Computed values

compound	space group	case	method	remark	result
rhombohedral InNbO₃	R3̄, no. 148	(0001) surface, outermost layer In, subsurface 3 O	DFT (r2SCAN)	-	γ_surf 0.04 J/m^2
chalcopyrite ZnSnN2	I-42d	-	DFT (LDA)	doubtful: the gap is so narrow that the bands may be crossed or inverted	calculated lowest direct band-gap energy E_dir 0.076 eV
La2SnO5	Pbam	-	DFT (r2SCAN)	-	bulk modulus 160 GPa
monoclinic MgNbPd₄	C2/m, no. 12	-	DFT (r2SCAN)	-	plasma frequency ωp 4.79 eV; rms Fermi velocity ⟨v_F²⟩^(1/2) 5.28 ×10⁵ m/s; product of resistivity and mean free path 11.9 ×10⁻¹⁶ Ω m²; minimum plasma energy ħω_p 3.62 eV; maximum Drude plasma frequency 6.41 eV; best-axis ρλ 6.83 ×10⁻¹⁶ Ω m²
Pt7Ni	Fm-3m	-1% biaxial strain in the (001) plane	MACE-MPA-0 (machine-learned potential)	-	lowest Γ-point phonon frequency excluding acoustic modes (imaginary reported as negative) 64.57 cm^-1
Ca2TeO5	C2/c	-	DFT (r2SCAN)	-	electron effective mass 0.58 m_0
TiCu	Pmma	-	hybrid DFT (HSE06)	doubtful	lowest Γ-point phonon frequency excluding acoustic modes (imaginary reported as negative) 61.86 cm^-1
rhombohedral ZnSiN₂	R3̄m, no. 166	uniaxial [0001] strain of +1.6%	PET-MAD-S 1.6 (machine-learned potential)	-	strain energy Es 3.352 meV/atom; σ (uniaxial, tension positive) 7.968 GPa
monoclinic NiC₄N₂H₈O₄	C2/m, no. 12	Cl at the O position (Cl_O), substitution level 1/8	vdW-DF	doubtful	calculated maximum gap around the Fermi energy 1.456 eV
tetragonal Rh₃PtGa₄	I4/mmm, no. 139	-	DFT (r2SCAN)	-	plasma frequency ωp 5.29 eV; rms Fermi velocity ⟨v_F²⟩^(1/2) 5.16 ×10⁵ m/s; product of resistivity and mean free path 10.4 ×10⁻¹⁶ Ω m²; minimum plasma energy ħω_p 4.53 eV; maximum Drude plasma frequency 5.64 eV; best-axis ρλ 8.59 ×10⁻¹⁶ Ω m²
trigonal Sr₂CaBi₂	P3̄m1, no. 164	(0001) surface, outermost layer Sr, subsurface Bi, from the bulk band edges	hybrid DFT (HSE06)	-	surface ionization energy 2.94 eV
monoclinic Cs₂MnI₄	P2₁/m, no. 11	-	hybrid DFT (HSE06)	-	magnitude of the largest Mn magnetic moment within atomic spheres 4.49 μB
hexagonal LiCl	P6₃mc, no. 186	-	r2SCAN+rVV10	-	net spin moment 0.00 Bohr magnetons per atom
tetragonal CeThPt₆	P4/mmm, no. 123	-	DFT (r2SCAN)	-	plasma frequency ωp 2.98 eV; rms Fermi velocity ⟨v_F²⟩^(1/2) 2.69 ×10⁵ m/s; product of resistivity and mean free path 33.3 ×10⁻¹⁶ Ω m²; minimum plasma energy ħω_p 2.85 eV; maximum Drude plasma frequency 3.05 eV; best-axis ρλ 29.7 ×10⁻¹⁶ Ω m²
1T-SnS₂	-	Sn-site vacancy (V_Sn), in the growth environment that most promotes this defect	r2SCAN+rVV10 with HSE06 band edges	-	defect formation energy ΔHD,q (q = -3, EF = EV) 9.35 eV; defect formation energy ΔHD,q (q = -4, EF = EV) 11.74 eV
monoclinic In₆S₇	P2₁/m, no. 11	S-site vacancy (V_S), on the 2e position, fractional coordinates 0.24, 0.25, 0.23	r2SCAN with HSE06 band edges	further charges may be stable	zero-phonon line for hole capture in charge state +1 0.58 eV; Franck–Condon shift for hole capture at charge +1 0.57 eV; mean phonon energy of the q → q + 1 hole-capture transition with q = +1 18 meV; lower limit of the Huang-Rhys parameter for hole capture at q = +1 31.6; classical barrier for nonradiative hole capture in charge state +1 0.00 eV